First-principles data

At the GGA-PBEsol level, Ca2ZnAl (space group Cmcm) shows a conventional cell volume (16 atoms) of 386.6 Å³.
According to r²SCAN, MgV3O9 (space group C2/c) has a unit cell volume (Z = 4) of 827.3 Å³.
According to rev-vdW-DF2, Zn2CrS4 (space group Ama2) has a cell volume of 600.8 Å³ and a number of atoms in the cell of 28.
At the GFN1-xTB (tight binding) level, zinc-blende GaAs shows a unit cell volume of 192.7 Å³ and a number of atoms in the cell of 8.
According to r²SCAN, Ga5As4Sb (space group R3m) has a volume of the unit cell (hexagonal axes) of 718.2 Å³, a number of formula units Z of 3 and a volume per atom of 23.94 Å³.
According to r²SCAN, Ba2Ag2Sn (space group C2/c) has a volume of the unit cell (20 atoms) of 618.6 Å³.
At the MACE-MPA-0 (machine-learned potential) level, SrPdCuAsSb (space group P4/nmm) shows a unit-cell volume (Z = 2) of 215.9 Å³.
At the PET-OMAD-S+D3(BJ) (machine-learned potential) level, Mg6ZnO7 (space group R-3m) shows a unit-cell volume (hexagonal axes) of 386.2 Å³ and a number of atoms in the cell of 42.
At the GGA-PBEsol level, Lu2ScAuO6 (space group P-1) shows a volume of the conventional unit cell (Z = 1) of 122.9 Å³ and a volume per atom of 12.29 Å³.
According to GGA-PBEsol, SrSi (space group Cmcm) has a unit cell volume (Z = 4) of 213.9 Å³.
According to GGA-PBEsol, Ga5InSb6 (space group P3m1) has a unit cell volume (12 atoms) of 355.2 Å³.
At the GGA-PBEsol level, Ti3VMo4Pd4 (space group P-1) shows a cell volume V (24 atoms) of 357.9 Å³.
According to r²SCAN, Li3TlP2 (space group I-42d) has a conventional cell volume (24 atoms) of 447.8 Å³ and a volume per atom of 18.66 Å³.
According to AM05, TaNbAgNi (space group P4mm) has a volume of the unit cell (Z = 1) of 62.51 Å³ and a volume per atom of 15.63 Å³.
At the r²SCAN level, Hf3Zr2SnSb3 (space group Cmcm) shows a unit cell volume (36 atoms) of 787.0 Å³ and a volume per atom of 21.86 Å³.
At the r²SCAN level, MoNiGe4 (space group R-3m) shows a unit cell volume (hexagonal axes) of 295.0 Å³ and a number of formula units Z of 3.